First-principles data

[DFT (r2SCAN)] iron iridium arsenide (FeIrAs6) in C2/m: DOS at E_F = 0.029 per eV per atom
[DFT (r2SCAN)] SrScRh6B4 in Pmmm: DOS at E_F = 0.28 per eV per atom
[DFT (r2SCAN)] YMg3Pd12 intermetallic in P4/mmm: DOS at E_F = 0.81 per eV per atom
[DFT (r2SCAN)] MnZn6Ga intermetallic in Amm2: DOS at E_F = 0.31 per eV per atom